DFT results

Q: What does r2SCAN with HSE06 band edges give for a substitutional aluminum impurity at the magnesium site in alpha-MgAgSb (growth conditions most conducive to defect formation) (remark: further charges may be stable)?
A: The formation energy with Fermi level at valence band top (charge +1) is 0.81 eV and the formation energy with Fermi level at valence band top (charge 0) is 1.10 eV.

Q: What does r2SCAN+rVV10 with HSE06 band edges give for a substitutional chlorine impurity at the oxygen site in L-SbOF in No. 62 (growth conditions most conducive to defect formation) (remark: further charges may be stable)?
A: The formation energy with Fermi level at valence band top (charge 0) is 2.59 eV and the formation energy with Fermi level at valence band top (charge -1) is 5.53 eV.

Q: What does r2SCAN with HSE06 band edges give for a substitutional magnesium impurity at the scandium site in double perovskite Ca2ScSbO6 (growth conditions most conducive to defect formation) (remark: further charges may be stable)?
A: The formation energy with Fermi level at valence band top (charge +1) is 0.68 eV, the formation energy with Fermi level at valence band top (charge 0) is 1.10 eV and the formation energy with Fermi level at valence band top (charge -1) is 2.20 eV.

Q: What does r2SCAN with HSE06 band edges give for a substitutional fluorine impurity at the oxygen site in Y3CuO6 in No. 2 (Wyckoff position 2i (0.48, 0.74, 0.98), chemical potentials set by the decomposition products) (remark: further charges may be stable)?
A: The formation energy with Fermi level at valence band top (charge +1) is -1.12 eV.

Task: estimate the r2SCAN with HSE06 band edges result for interstitial H in AlGeO3 in P-31m (in the growth that favours it most).
Answer: formation energy with Fermi level at valence band top (charge +1) -1.19 eV and formation energy with Fermi level at valence band top (charge -1) 6.00 eV

Task: estimate the r2SCAN with HSE06 band edges result for the magnesium self-interstitial in Mg3WO6 in No. 148 (growth conditions most conducive to defect formation) (remark: further charges may be stable).
Answer: formation energy with Fermi level at valence band top (charge +2) -4.74 eV, formation energy with Fermi level at valence band top (charge +1) -1.46 eV and formation energy with Fermi level at valence band top (charge 0) 3.33 eV

Task: estimate the r2SCAN with HSE06 band edges result for interstitial Y in tetragonal YOF in P4/nmm (in the growth that favours it most).
Answer: formation energy with Fermi level at valence band top (charge +3) -7.63 eV, formation energy with Fermi level at valence band top (charge +2) -3.95 eV, formation energy with Fermi level at valence band top (charge +1) 0.23 eV, formation energy with Fermi level at valence band top (charge 0) 5.58 eV and formation energy with Fermi level at valence band top (charge -1) 11.26 eV

Q: What does r2SCAN+rVV10 with HSE06 band edges give for H vacancy in C6H4Ag2N8 in Pna21 (site 4a at 0.15 0.78 0.26, in equilibrium with the phases into which the crystal would decompose)?
A: The formation energy with Fermi level at valence band top (charge +1) is 1.48 eV, the formation energy with Fermi level at valence band top (charge 0) is 1.94 eV and the formation energy with Fermi level at valence band top (charge -1) is 3.35 eV.

Q: What does r2SCAN+rVV10 with HSE06 band edges give for Si on Se's site in SiSe2 in P21/c (site 4e at 0.49 0.19 0.73, in the growth that favours it most)?
A: The formation energy with Fermi level at valence band top (charge +2) is 1.20 eV, the formation energy with Fermi level at valence band top (charge +1) is 1.26 eV, the formation energy with Fermi level at valence band top (charge 0) is 2.22 eV, the formation energy with Fermi level at valence band top (charge -1) is 4.29 eV and the formation energy with Fermi level at valence band top (charge -2) is 6.96 eV.

Q: What does r2SCAN with HSE06 band edges give for a missing oxygen atom in double perovskite Ba2ScTaO6 (growth conditions most conducive to defect formation) (remark: further charges may be stable)?
A: The formation energy with Fermi level at valence band top (charge +2) is -5.97 eV, the formation energy with Fermi level at valence band top (charge +1) is -2.73 eV and the formation energy with Fermi level at valence band top (charge 0) is 1.43 eV.

Q: What does r2SCAN+rVV10 with HSE06 band edges give for a missing sulfur atom in ordered ZrSe0.5S1.5 in No. 12 (Wyckoff 4i, x = 0.37, y = 0, z = 0.05, growth conditions giving the defect its lowest formation energy) (remark: further charges may be stable)?
A: The formation energy with Fermi level at valence band top (charge +2) is -0.46 eV, the formation energy with Fermi level at valence band top (charge +1) is 0.83 eV and the formation energy with Fermi level at valence band top (charge 0) is 2.16 eV.

Q: What does r2SCAN+rVV10 with HSE06 band edges give for a missing selenium atom in Ag2Ga2Te3Se in No. 5 (growth conditions most conducive to defect formation)?
A: The formation energy with Fermi level at valence band top (charge +2) is 1.73 eV, the formation energy with Fermi level at valence band top (charge +1) is 2.55 eV, the formation energy with Fermi level at valence band top (charge 0) is 1.94 eV, the formation energy with Fermi level at valence band top (charge -1) is 2.41 eV and the formation energy with Fermi level at valence band top (charge -2) is 3.50 eV.

Q: What does r2SCAN with HSE06 band edges give for a missing indium atom in ordered In0.25Ga0.75N in No. 8 (reservoirs: phases into which the host would decompose) (remark: further charges may be stable)?
A: The formation energy with Fermi level at valence band top (charge -3) is 11.31 eV.

Task: estimate the r2SCAN with HSE06 band edges result for a substitutional chlorine impurity at the oxygen site in Ti3Sn7O20 in No. 65 (8o site at fractional coordinates 0.2, 0, 0.3, growth conditions minimizing the defect's formation energy) (remark: further charges may be stable).
Answer: formation energy with Fermi level at valence band top (charge 0) 2.97 eV

Task: estimate the r2SCAN with HSE06 band edges result for Sr on Ga's site in Sr3GaN3 in P63/m (in the growth that favours it most).
Answer: formation energy with Fermi level at valence band top (charge +1) 2.43 eV, formation energy with Fermi level at valence band top (charge 0) 3.15 eV and formation energy with Fermi level at valence band top (charge -1) 4.22 eV

Task: estimate the r2SCAN with HSE06 band edges result for the phosphorus self-interstitial in ordered In0.75Al0.25P in No. 215 (growth conditions most conducive to defect formation).
Answer: formation energy with Fermi level at valence band top (charge +5) 2.62 eV, formation energy with Fermi level at valence band top (charge +4) 2.44 eV, formation energy with Fermi level at valence band top (charge +3) 1.68 eV, formation energy with Fermi level at valence band top (charge +2) 2.03 eV, formation energy with Fermi level at valence band top (charge +1) 1.84 eV and formation energy with Fermi level at valence band top (charge 0) 2.93 eV

Q: What does r2SCAN with HSE06 band edges give for a missing nitrogen atom in Mg4ZrN4 in No. 2 (Wyckoff 2i, x = 0.02, y = 0.32, z = 0.88, growth conditions giving the defect its lowest formation energy) (remark: further charges may be stable)?
A: The formation energy with Fermi level at valence band top (charge +3) is -3.47 eV, the formation energy with Fermi level at valence band top (charge +2) is -2.33 eV, the formation energy with Fermi level at valence band top (charge +1) is -1.07 eV and the formation energy with Fermi level at valence band top (charge 0) is 1.31 eV.

Q: What does r2SCAN with HSE06 band edges give for a substitutional magnesium impurity at the copper site in CuScHfSe4 in No. 74 (growth conditions most conducive to defect formation) (remark: further charges may be stable)?
A: The formation energy with Fermi level at valence band top (charge +1) is -0.04 eV and the formation energy with Fermi level at valence band top (charge 0) is 0.54 eV.

Q: What does r2SCAN with HSE06 band edges give for a missing neodymium atom in NdOCl in No. 129 (growth conditions most conducive to defect formation)?
A: The formation energy with Fermi level at valence band top (charge -3) is 10.97 eV.

Q: What does r2SCAN with HSE06 band edges give for a substitutional magnesium impurity at the aluminum site in chalcopyrite AgAlSe2 (growth conditions most conducive to defect formation)?
A: The formation energy with Fermi level at valence band top (charge 0) is 1.12 eV and the formation energy with Fermi level at valence band top (charge -1) is 1.30 eV.

Task: estimate the r2SCAN with HSE06 band edges result for C on N's site in Mg2VN3 in Cmc21 (site 4a at 0 0.36 0.13, in the growth that favours it most).
Answer: formation energy with Fermi level at valence band top (charge +2) 1.02 eV, formation energy with Fermi level at valence band top (charge 0) 2.36 eV and formation energy with Fermi level at valence band top (charge -1) 3.70 eV

Q: What does r2SCAN with HSE06 band edges give for V on Zn's site in CdZnS2 in Pmc21 (in the growth that favours it most)?
A: The formation energy with Fermi level at valence band top (charge +3) is -0.66 eV, the formation energy with Fermi level at valence band top (charge +2) is -0.94 eV, the formation energy with Fermi level at valence band top (charge +1) is -0.73 eV, the formation energy with Fermi level at valence band top (charge 0) is 1.18 eV and the formation energy with Fermi level at valence band top (charge -1) is 4.68 eV.

Task: estimate the r2SCAN with HSE06 band edges result for sulfur on the nitrogen site in Hf2N2S in No. 164 (growth conditions most conducive to defect formation).
Answer: formation energy with Fermi level at valence band top (charge +1) 0.72 eV and formation energy with Fermi level at valence band top (charge 0) 2.47 eV

Q: What does r2SCAN with HSE06 band edges give for a missing platinum atom in Ca2Pt3O8 in No. 166 (reservoirs: phases into which the host would decompose)?
A: The formation energy with Fermi level at valence band top (charge 0) is 5.28 eV and the formation energy with Fermi level at valence band top (charge -4) is 12.12 eV.